Sc5SbS5Cl8 (space group Pm) by r²SCAN+rVV10 → density 2.49 g/cm³, energy above competing phases 82 meV/atom, cohesive energy 4.67 eV/atom
CaBa2N2 (space group I4/mmm) by r2SCAN → density 4.396 g/cm³, mean distance to the nearest neighbour 2.458 Å, lattice constant a 4.111 Å, lattice constant c 15.32 Å, mean distance from the Ca site to its 2 nearest neighbours 2.281 Å
Al4ZnNi2La (space group Immm) by PBEsol → density 5.39 g/cm³, states at Fermi level 0.39 per eV per atom
Hg2La (space group P6/mmm) by r2SCAN → density 11.26 g/cm³, energy above competing phases -23 meV/atom, cohesive energy 2.20 eV/atom, states at Fermi level 0.70 per eV per atom
VRa2O3F3 (space group Cm) by r2SCAN → density 6.79 g/cm³, energy above competing phases 22 meV/atom, cohesive energy 5.51 eV/atom
ScOBr (space group Pmmn) by r²SCAN+rVV10 → density 3.87 g/cm³, energy above competing phases -35 meV/atom, cohesive energy 5.93 eV/atom
Be2CuO2F (space group R-3m) by r2SCAN → density 4.37 g/cm³, energy above competing phases 24 meV/atom, cohesive energy 5.48 eV/atom
NiTi (space group I4/mmm) by r2SCAN → density 6.60 g/cm³, energy above competing phases 47 meV/atom, cohesive energy 5.02 eV/atom, states at Fermi level 1.02 per eV per atom; vs expt.: NiTi (austenite, Pm-3m): density 6.45 g/cm³
TiRhLiO4 (space group Pmn2_1), spin-unpolarized by r2SCAN → density 5.12 g/cm³, cohesive energy 5.49 eV/atom; vs expt.: TiRhLiO4 (spinel, Fd-3m): density 4.94 g/cm³ (X-ray)
FeBiO3 (space group P2/c) by r2SCAN → density 6.10 g/cm³, energy above competing phases 66 meV/atom, cohesive energy 4.51 eV/atom; vs expt.: FeBiO3 (phase not stated): density 8.38 g/cm³ (ceramic, X-ray density, nominal composition, minor impurity phases present, X-ray diffraction)
LiNi2N (space group P4/mmm) by r2SCAN → density 4.33 g/cm³, energy above competing phases 92 meV/atom, cohesive energy 4.05 eV/atom, states at Fermi level 0.39 per eV per atom
LiNaCl2 (space group P4_12_12) by r2SCAN → density 2.14 g/cm³, energy above competing phases 20 meV/atom, cohesive energy 3.38 eV/atom